First-principles data

Task: estimate the r2SCAN+rVV10 result for monoclinic YGaCl4 (C2/c).
Answer: theoretical bandgap 3.74 eV

Q: What does vdW-DF-cx give for tetragonal AgLa3Y2 (P4/mmm)?
A: The theoretical bandgap is 0.00 eV.

Q: What does HSE06 hybrid DFT give for CsGdCdO3 (Cmcm)?
A: The theoretical bandgap is 3.52 eV.

Q: What does r2SCAN+rVV10 give for hexagonal Th5Bi3 (P63/mcm)?
A: The theoretical bandgap is 0.00 eV.

Q: What does r2SCAN meta-GGA give for orthorhombic Pt2BeSi (Pmn21)?
A: The theoretical bandgap is 0.00 eV.

Q: What does HSE06 hybrid DFT give for tetragonal Y4CSe3 (I4/mmm)?
A: The theoretical bandgap is 0.00 eV.

Q: What does SCAN give for Sn6GeC5 (P3m1)?
A: The theoretical bandgap is 0.00 eV.

Task: estimate the TASK result for rhombohedral KBaTiTaO6 (R3m).
Answer: theoretical bandgap 3.04 eV

Task: estimate the HSE06 hybrid DFT result for rhombohedral BaPbSe2 (R-3m).
Answer: theoretical bandgap 2.27 eV

Task: estimate the HSE06 hybrid DFT result for the (110) face of orthorhombic Ag2HgGeS2Te2 (Fmm2) (d_slab = 6.0 Å).
Answer: theoretical bandgap 2.14 eV

Q: What does HSE06 hybrid DFT give for trigonal Li2UCl6 (P-31c)?
A: The theoretical bandgap is 3.20 eV.

Q: What does HSE06 hybrid DFT give for orthorhombic Bi2MgO5 (Pbca)?
A: The theoretical bandgap is 1.66 eV.

Q: What does DFT (PBEsol) give for hexagonal Cu2SnBi (P-6m2)?
A: The theoretical bandgap is 0.00 eV.

Q: What does r2SCAN meta-GGA give for orthorhombic CoGaAl (Pnma)?
A: The theoretical bandgap is 0.00 eV.

Task: estimate the HSE06 hybrid DFT result for rhombohedral SnGeO3 (R-3) ([11-20] axis strained uniaxially by +2%).
Answer: theoretical bandgap 2.79 eV

Q: What does r2SCAN+rVV10 give for hexagonal BiInO2 (P63/mmc)?
A: The theoretical bandgap is 0.00 eV.

Q: What does HSE06 hybrid DFT give for tetragonal LiGdHg22Cd8S32 (P-42m)?
A: The theoretical bandgap is 1.08 eV.

Q: What does HSE06 hybrid DFT give for Na4ZnU3N8 (R-3m)?
A: The theoretical bandgap is 2.42 eV.

Q: What does r2SCAN meta-GGA give for wolframite-type gallium niobate?
A: The theoretical bandgap is 3.57 eV.

Q: What does HSE06 hybrid DFT give for cubic MnFe3S4 (P-43m)?
A: The theoretical bandgap is 2.41 eV.

Task: estimate the DD-r2SCANH with spin-orbit coupling result for orthorhombic BaGeO(TeO3)2 (Ama2).
Answer: theoretical bandgap 4.32 eV

Q: What does HSE06 hybrid DFT give for monoclinic K8Pd3H8 (C2/m)?
A: The theoretical bandgap is 1.53 eV.

Q: What does r2SCAN+rVV10 give for cubic Li2ZnGe (F-43m)?
A: The theoretical bandgap is 0.28 eV.

Task: estimate the r2SCAN meta-GGA result for 3R-WS2 (R3m) (+2.4% shear strain between [11-20] and [1-100]).
Answer: theoretical bandgap 1.27 eV
Experiment gives unstrained WS2 (3R, R3m) an optical gap of 2.07 eV.